DFT results

Pb5Bi2Se2S6 (P-3m1, #164) was studied in r2SCAN+rVV10, where its unit cell volume equals 402.0 Å³ and its number of atoms in the cell equals 15.

Within DFT (r2SCAN), NaAuC2N2 (R-3, #148) is found to have a unit cell volume (hexagonal axes, 54 atoms) of 928.5 Å³.

Within DFT (PBEsol), Hf4ZnSn (C2/m, #12) is found to have a unit cell volume (Z = 2) of 242.6 Å³.

GaSF (R3m, #160) was studied in PET-MAD-S 1.6+D3(BJ) (machine-learned potential), where its unit cell volume (hexagonal axes, Z = 3) equals 170.6 Å³.

Within rigid-ion Morse (force field), pyrite TiO2 is found to have a unit cell volume of 119.1 Å³ and a number of formula units Z of 4.

Within MACE-MPA-0 (machine-learned potential), Sr4Bi2O (I4/mmm, #139) is found to have a unit cell volume of 448.3 Å³ and a number of atoms in the cell of 14.

TaNbC2 (P4/mmm, #123) was studied in SevenNet-0 (machine-learned potential), where its unit cell volume equals 45.37 Å³ and its number of formula units Z equals 1.

Au2Zn (Fd-3m) was studied in DFT (PBEsol), where its unit cell volume (24 atoms) equals 447.4 Å³.

TiNi6Si (P4/mmm) was studied in DFT (PBEsol), where its unit cell volume (Z = 1) equals 86.48 Å³.

WMo2SSe5 (Cm, #8) was studied in BEEF-vdW, where its unit cell volume equals 395.3 Å³ and its number of formula units Z equals 2.

Cu2HgPbS4 (I-42m) was studied in HSEsol, where its unit cell volume equals 342.6 Å³ and its number of formula units Z equals 2.

Within DFT (PBEsol), Mo2CoAg (Pmm2, #25) is found to have a unit cell volume of 56.57 Å³ and a number of atoms in the cell of 4.

Within DFT (r2SCAN), Ce2Fe12P7 (P-6, #174) is found to have a unit cell volume (21 atoms) of 262.1 Å³.

BaSnS3 (Pnma, #62) was studied in HSE06+D3, where its unit cell volume equals 467.8 Å³, its number of atoms in the cell equals 20 and its volume per atom equals 23.39 Å³.

Within DFT (r2SCAN), PtAu5 (Cmmm, #65) is found to have a unit cell volume of 205.3 Å³ and a number of formula units Z of 2.

In3BP2As2 (Cmm2, #35) was studied in DFT (PBEsol), where its unit cell volume equals 359.5 Å³, its number of atoms in the cell equals 16 and its volume per atom equals 22.47 Å³.

MgScGaO4 (P2/c, #13) was studied in r2SCAN+U, where its unit cell volume (Z = 2) equals 155.3 Å³.

SnSiO4 (C2221) was studied in PET-OMat-S (machine-learned potential), where its unit cell volume equals 416.5 Å³ and its number of formula units Z equals 4.

Within DFT (PBEsol), B1 InSb is found to have a unit cell volume (8 atoms) of 220.0 Å³ and a volume per atom of 27.50 Å³.

Sr2AuNpS5 (Cmc21, #36) was studied in DFT (r2SCAN), where its unit cell volume (36 atoms) equals 869.8 Å³.

Within DFT (r2SCAN), NiAs-type TiSe is found to have a unit cell volume of 72.20 Å³, a number of atoms in the cell of 4 and a volume per atom of 18.05 Å³.

Within DFT (r2SCAN), Ag2PdBr6 (P-31c, #163) is found to have a unit cell volume (18 atoms) of 479.9 Å³.

Within r2SCAN+U, RaFeO3 (R-3m, #166) is found to have a unit cell volume (hexagonal axes) of 633.6 Å³ and a number of formula units Z of 9.

Within rigid-ion Morse (force field), Ge3SiO8 (Cc, #9) is found to have a unit cell volume (48 atoms) of 438.8 Å³ and a volume per atom of 9.142 Å³.

Within r2SCAN+rVV10, SrNiSiN (P4/nmm, #129) is found to have a unit cell volume of 122.6 Å³, a number of formula units Z of 2 and a volume per atom of 15.33 Å³.

Within PET-MAD-S 1.6 (machine-learned potential), MgAlInS2Te2 (C2, #5) is found to have a unit cell volume of 408.1 Å³, a number of atoms in the cell of 14 and a volume per atom of 29.15 Å³.

Within DFT (r2SCAN), LuAuSi (P-6m2, #187) is found to have a unit cell volume of 114.3 Å³ and a number of formula units Z of 2.

Within Hartree-Fock, Zr3SnO8 (P-43m, #215) is found to have a unit cell volume of 135.6 Å³ and a number of formula units Z of 1.

WCu7 (Fm-3m, #225) was studied in DFT (PBEsol), where its unit cell volume equals 384.9 Å³ and its number of formula units Z equals 4.

Within PET-OMat-S (machine-learned potential), Ni2ZnO4 (I41/a, #88) is found to have a unit cell volume (Z = 4) of 286.0 Å³ and a volume per atom of 10.21 Å³.

CdHg4Se5 (I-4m2) was studied in PBE+D3(BJ), where its unit cell volume (20 atoms) equals 592.5 Å³ and its volume per atom equals 29.63 Å³.

Within DFT (PBEsol), TiPdSi2 (P21/m, #11) is found to have a unit cell volume (Z = 2) of 117.4 Å³.